Calculated properties

Calculations on Hf2NiPtSi2 (No. 160) with PBEsol yield a volume of the unit cell (hexagonal axes, Z = 3) of 308.0 Å³ and a volume per atom of 17.11 Å³.

Calculations on BaBi2O6 (No. 162) with r2SCAN yield a volume of the unit cell of 157.8 Å³ and a number of atoms in the cell of 9.

With SevenNet-l3i5 (machine-learned potential), we obtain for MnZnO2 (P3m1) a volume of the unit cell of 52.97 Å³ and a number of formula units Z of 1.

Calculations on beryllium fluoride (No. 137) with r2SCAN0 yield a volume of the unit cell (30 atoms) of 285.6 Å³.

Calculations on AuGa2MnRh2Ti2 (No. 115) with r2SCAN+rVV10 yield a volume of the unit cell of 112.4 Å³, a number of atoms in the cell of 8 and a volume per atom of 14.05 Å³.

With r2SCAN, we obtain for As4B3Ga3Sb2 (No. 156) (remark: doubtful: two programs disagree under PBEsol) a volume of the unit cell of 238.2 Å³ and a number of atoms in the cell of 12.

Calculations on GdGaO3 (Pnma) with HSE06 yield a volume of the unit cell of 224.4 Å³, a number of atoms in the cell of 20 and a volume per atom of 11.22 Å³.

With PET-OMAD-S (machine-learned potential), we obtain for Ag2Br4Cd (No. 42) a volume of the unit cell of 866.9 Å³ and a number of atoms in the cell of 28.